First-principles data

Formula & Space group & System & Method & Lattice strain perpendicular to the (0001) planes [%] \\
\hline
Fe$_{3}$Ir & P6$_{3}$/mmc, no. 194 & biaxial ε$_{∥}$ = -1.5%, (0001) plane & r2SCAN & 0.812 \\
CaLa2RhO6 & R-3 & -1.5% biaxial strain in the (0001) plane & r2SCAN & 1.391 \\
Ge$_{3}$Sc$_{2}$Se$_{3}$Te$_{3}$ & R3m, no. 160 & biaxial ε$_{∥}$ = +3.6%, (0001) plane & r2SCAN+rVV10 & -3.877 \\
Pb$_{3}$Sn$_{2}$SSe$_{4}$ & R3m, no. 160 & biaxial ε$_{∥}$ = -4.5%, (0001) plane & r2SCAN & 4.651 \\